| Formula | Space group | System | Theory | Remark | Result |
|---|---|---|---|---|---|
| K2AuP | Cmcm | interstitial Au | HSE06 | - | ε(+/0) − E_v 1.46 eV; E_c − ε(+/0) 0.04 eV |
| Ti2In5 | - | (100)-cut slab, about 10 Å thick | optB86b-vdW | - | computed electronic band gap 0.00 eV |
| Pd6GaGe | #121 | - | r2SCAN | - | imaginary part of the dielectric constant due to interband transitions at 3 eV 13; imaginary part of the dielectric constant due to interband transitions at 5 eV 7.4 |
| ScInSnF6 | P3m1 | - | r²SCAN+rVV10 | - | distance to the convex hull 104 meV atom⁻¹; cohesive energy of the solid 4.80 eV/atom; mass density 4.37 g/cm^3; formation enthalpy with spin-orbit coupling -3.055 eV/atom |
| K3Er3ZrS8 | #166 | - | r²SCAN+rVV10 | - | volume 25.9 Å3/atom |
| Ga2SiS | #122 | Si-on-Ga antisite, in the growth that favours it most | r²SCAN with HSE06 band edges | - | formation energy for E_F in the middle of the band gap 0.98 eV |
| Fe3VSb2(PO4)6 | P1 | - | r²SCAN+U | - | distance to the convex hull 41 meV atom⁻¹; mass density 3.62 g/cm^3; formation enthalpy with spin-orbit coupling -2.192 eV/atom |
| Hf2Ir | #139 | - | r2SCAN | - | lowest Γ-point phonon frequency excluding acoustic modes (imaginary reported as negative) 112.7 cm⁻¹; e-ph resistivity at 300 K (I ∥ ab) 18.86 uOhm cm; phonon resistivity ρ_ph parallel to c at T = 300 K 17.76 uOhm cm; electronic mean free path ℓ at 300 K 9.299 nm |
| ZrTaV2Ge2 | #99 | - | r2SCAN | - | 4d orbital population per Zr atom (occupied states) 3.2; centroid of the occupied Zr 4d PDOS (E_F = 0) -2.39 eV; 5d orbital population per Ta atom (occupied states) 4.1; centroid of the occupied Ta 5d PDOS (E_F = 0) -2.39 eV; 3d orbital population per V atom (occupied states) 4.0; centroid of the occupied V 3d PDOS (E_F = 0) -1.80 eV |
| NbCu2 | #191 | - | r2SCAN | - | width of the hyperbolic region 0.41 eV; mean imaginary dielectric constant ε₂ due to interband transitions at wavelengths of 800 to 2500 nm 29 |
| Y2Au6Al3 | #167 | - | r2SCAN | - | real permittivity ε′ at 633 nm -6.7; imaginary part of the relative permittivity at 633 nm 16 |
| vanadium dioxide(B) | - | - | r²SCAN+U | - | plasma energy ħω_p 1.42 eV; r.m.s. Fermi speed 1.79 ×10⁵ m/s; bulk resistivity × electron mean free path 50.9 ×10⁻¹⁶ Ω m²; lowest plasma frequency ω_p 0.24 eV; ħω_p (max) 2.38 eV; resistivity–mean free path product along the best axis 19.1 ×10⁻¹⁶ Ω m² |
| RbSnF3 | #62 | - | DD-r²SCANH with spin-orbit coupling | - | offset of the lowest direct gap above the band gap computed with DD-r²SCANH 0.07 eV |
| RbK2Zn2F7 | #139 | - | r²SCAN shifted to the HSE06 gap | - | energy at which direct absorption first reaches 1 per micrometre 8.03 eV; computed absorption threshold measured from the band-gap energy 1.37 eV; energy at which direct absorption first reaches 10 per micrometre 8.35 eV; direct absorption coefficient at 589 nm 0.00 per μm; ideal solar cell efficiency for a 0.5 μm thick absorber with direct absorption only 0.0 % |
| CuAg6Zn5 | #71 | - | r2SCAN | - | color coordinate L* 87; a* value 7; color parameter b* 7; chroma C* 10 |
| ScVO3 | Pnma | - | r²SCAN+DMFT at 600 K | - | magnetic-ion character at the poorer band edge in DMFT, set to 0 if gapless or if a wide band determines the gap 85 % |
| rock-salt LaO | Fm-3m | +1.5% biaxial strain in the (001) plane | rVV10 | - | density of states N(E) averaged over approximately E_F ± 0.2 eV 0.562 states/eV per atom; average band velocity magnitude at E_F 6.398 10⁵ m/s; E_strained − E_unstrained 6.002 meV atom⁻¹; mean biaxial stress (tension positive) 3.690 GPa |
| sodium ditungstate (Na2W2O7) | #36 | - | r2SCAN | - | mean atoms-in-molecules (AIM) charge on Na 0.90 e; mean atoms-in-molecules (AIM) charge on W 3.13 e; mean atoms-in-molecules (AIM) charge on O -1.15 e |
| BaSnO2 | #14 | at 300 K | r2SCAN | - | lattice thermal conductivity κ_L in the a direction 1.3 W m⁻¹ K⁻¹; lattice thermal conductivity along the b axis 1.4 W m⁻¹ K⁻¹; κ_ph ∥ c 1.5 W m⁻¹ K⁻¹ |
| amorphous Y2O3 | - | Bi on Y's site, mean over sites | HSE06 | this method failed its lab check; a learned potential made the glass | effective correlation energy U for charge state +1 -0.43 eV; effective correlation energy U for charge state 0 2.75 eV |
| indium(III) chloride (InCl3) | #12 | positive charge carriers (holes) | r²SCAN + spin-orbit coupling | - | Seebeck coefficient at 600 K and a carrier concentration of 1e+18 cm⁻³ 820 μV/K; Seebeck coefficient at 600 K and a carrier concentration of 1e+19 cm⁻³ 622 μV/K; Seebeck coefficient at 600 K and a carrier concentration of 1e+20 cm⁻³ 424 μV/K; Seebeck coefficient at 600 K and a carrier concentration of 1e+21 cm⁻³ 232 μV/K |
| SrAu4 | #12 | - | r2SCAN | - | smallest gold–gold separation d_min 2.71 angstrom; minimum Sr–Au interatomic distance 3.23 angstrom |
| Zr2CSe | #160 | - | r2SCAN | - | mean imaginary dielectric constant ε₂ due to interband transitions at wavelengths of 800 to 2500 nm 30 |
| YAgNiF6 | #163 | - | r²SCAN+U | - | splitting between the top valence band and the next same-spin band 0.00 eV |